compound  symmetry  case  theory  Drude plasma frequency [eV]
hexagonal NaMo<sub>3</sub>Te<sub>3</sub>  P6<sub>3</sub>/m, #176  -  r²SCAN, from the optical spectrum  1.59
tetragonal Li<sub>5</sub>ZnSi<sub>2</sub>  I-42d, #122  -  r²SCAN, from the optical spectrum  4.76
LaIr3  R-3m  -  r²SCAN, from the optical spectrum  2.93
LiMg3Ga3  Cmcm  wavelength: 633, thickness: 10  r²SCAN, from the optical spectrum  5.64